Simulation summary

r2SCAN+rVV10 predicts that BaBiInBr6 (space group P-31c) has an E_hull of 106 meV per atom, a cohesive energy per atom of 3.13 eV per atom, a density ρ of 4.45 g cm⁻³ and a ΔHf (incl. SOC) of -1.270 eV per atom.
r2SCAN+U+rVV10 gives K3FeCl5 (space group I422) an E_hull of 31 meV per atom and a density ρ of 2.40 g cm⁻³.
r2SCAN+rVV10 predicts that TlHgScCl6 (space group P-31c) has an E_hull of 42 meV per atom, a cohesive energy per atom of 3.33 eV per atom, a density ρ of 4.19 g cm⁻³ and a ΔHf (incl. SOC) of -1.618 eV per atom.
r2SCAN+rVV10 gives C32H24N2O2 (space group P-1) an E_hull of 186 meV per atom, a cohesive energy per atom of 5.35 eV per atom and a density ρ of 1.42 g cm⁻³.
r2SCAN+rVV10 gives C28H32N6 (space group P-1) an E_hull of 179 meV per atom, a cohesive energy per atom of 4.86 eV per atom and a density ρ of 1.27 g cm⁻³.
r2SCAN+rVV10 gives Sr3B2Se6 (space group C2/c) an E_hull of 16 meV per atom, a cohesive energy per atom of 4.53 eV per atom and a density ρ of 4.39 g cm⁻³.
r²SCAN gives Nb2NiRuSn2 (space group I-42d) an E_hull of 0.0 meV per atom, a cohesive energy per atom of 5.40 eV per atom, a density ρ of 8.62 g cm⁻³ and a ΔHf (incl. SOC) of -0.346 eV per atom.
r2SCAN+rVV10 predicts that KNbS3 (space group P2_1/m) has an E_hull of 33 meV per atom, a cohesive energy per atom of 4.65 eV per atom and a density ρ of 2.96 g cm⁻³.
r2SCAN+U gives CoP2O7 (space group P21) an E_hull of 130 meV per atom.
r2SCAN+U+rVV10 gives TlCuMnCl6 (space group C2) an E_hull of 80 meV per atom, a density ρ of 3.77 g cm⁻³ and a ΔHf (incl. SOC) of -1.016 eV per atom.
r²SCAN predicts that K2AcPu3O12 (space group R-3m) has an E_hull of 53 meV per atom, a cohesive energy per atom of 5.43 eV per atom and a density ρ of 6.64 g cm⁻³.
r2SCAN+U gives Nd2AlVO6 (space group P2_1/c) (remark: 4f levels left out) an E_hull of 11 meV per atom, a density ρ of 6.79 g cm⁻³ and a total magnetic moment without the 4f contribution of 0.00 μB per formula unit.
r2SCAN+U predicts that Ca2NiWO6 (space group P21/c) has an E_hull of 0.0 meV per atom and a density ρ of 6.05 g cm⁻³.
r²SCAN gives CsRhMo2O8 (space group P-3m1) an E_hull of 11 meV per atom, a cohesive energy per atom of 5.26 eV per atom and a density ρ of 4.06 g cm⁻³.
r²SCAN gives LiScAs2O7 (space group C2) an E_hull of 0.0 meV per atom, a cohesive energy per atom of 4.97 eV per atom and a density ρ of 3.80 g cm⁻³.
r²SCAN predicts that PmYNb2O8 (space group I-4) (remark: 4f levels left out) has an E_hull of 6 meV per atom and a density ρ of 5.91 g cm⁻³.
r²SCAN gives Sr2La2MgTi3O12 (space group P1) an E_hull of 16 meV per atom, a cohesive energy per atom of 6.56 eV per atom and a density ρ of 5.59 g cm⁻³.
r²SCAN predicts that CsMnH3 (space group P6_3/mmc) has an E_hull of 11 meV per atom, a cohesive energy per atom of 2.37 eV per atom and a density ρ of 3.49 g cm⁻³.
r2SCAN+rVV10 predicts that Cs4AgIBr2 (space group P2/m) has an E_hull of 97 meV per atom, a cohesive energy per atom of 2.72 eV per atom, a density ρ of 3.79 g cm⁻³ and a ΔHf (incl. SOC) of -1.379 eV per atom.
r²SCAN gives Rb2IrBr2F4 (space group I4/mmm) an E_hull of 30 meV per atom, a cohesive energy per atom of 3.61 eV per atom, a density ρ of 4.86 g cm⁻³ and a ΔHf (incl. SOC) of -1.982 eV per atom.
r2SCAN+rVV10 gives MnH2C6O4S (space group C2/c) an E_hull of 200 meV per atom, a cohesive energy per atom of 5.58 eV per atom and a density ρ of 2.20 g cm⁻³.
r2SCAN+rVV10 predicts that NaTlBr4 (space group Cmcm) has an E_hull of 25 meV per atom, a cohesive energy per atom of 2.53 eV per atom, a density ρ of 4.64 g cm⁻³ and a ΔHf (incl. SOC) of -0.952 eV per atom.
r2SCAN+U gives Cs2NaVF6 (space group C2/m) an E_hull of 0.0 meV per atom and a density ρ of 4.38 g cm⁻³.
r²SCAN predicts that Na3(H2SO4)(HSO4)3 (space group P1) has an E_hull of 1 meV per atom, a cohesive energy per atom of 4.09 eV per atom and a density ρ of 2.39 g cm⁻³.